Compound; Space group; Case; Functional; Remark; Result
Mg3Mn5O16B4; P1; -; r2SCAN+U shifted to the HSE06 gap; -; "refractive index at 589 nm (at 30° from a) 1.84; refractive index at 589 nm (at 35° from c) 2.12; refractive index at 589 nm (along b) 2.55"
Cs3MnBr5; I4/mcm; -; r2SCAN+U+rVV10; -; isochoric specific heat at 298 K 0.258 J/(g K)
Mn3OF5; P-1; -; r2SCAN+U; -; "electron mass (at 22° from [1−11]) 2.5 m_e; electron mass (at 14° from [10−1]) 4.9 m_e; electron mass (at 21° from [111]) 30 m_e"
cubic LuS (100) on an orthorhombic GeAsSe (001) substrate; -; -; r2SCAN+rVV10; -; "shortest distance across 2.87 Å; interface dipole -1.68 eV"
c-trihafnium tetranitride; -; Mn on the Hf site, 1 in 12; PBEsol+SOC; doubtful: the moment doesn't fit the electron count, so bands are partly filled on this k-mesh; "net spin moment of the cell 3.455 μB; largest spin moment on one atom 3.294 μB; largest orbital moment on one atom, in size 0.021 μB"
BaPuP2O8; C2/m; -; r2SCAN+U; -; "mean Bader charge (Ba) 1.72 e; mean Bader charge (Pu) 2.67 e; mean Bader charge (P) 3.87 e; mean Bader charge (O) -1.52 e"
BaPoO3; R3c; -; DFT-r2SCAN; -; volume 17.5 Å³ per atom
TlRb3CsBr5; P1; -; DFT-PBEsol; -; "transverse speed of sound in a polycrystal 1.252 km/s; elastic Debye temperature 121.4 K"
Rb2K3NpO6; C2/m; -; DFT-r2SCAN; -; "mean Bader charge (Rb) 0.83 e; mean Bader charge (K) 0.84 e; mean Bader charge (Np) 2.85 e; mean Bader charge (O) -1.17 e"
Cu2O5Se; C2/m; -; DFT-r2SCAN; -; volume 12.6 Å³ per atom
AlSrF6; Fm-3m; on the lattice of CaAlF6; HSEsol; -; density of states within about 0.2 eV of the Fermi level 1.267 states/eV per atom
ThPuBr5; P21/m; -; r2SCAN+rVV10; -; "sizes of spin moments (with spin-orbit coupling, Th) 0.15 μB; sizes of spin moments (with spin-orbit coupling, Pu) 5.06 μB"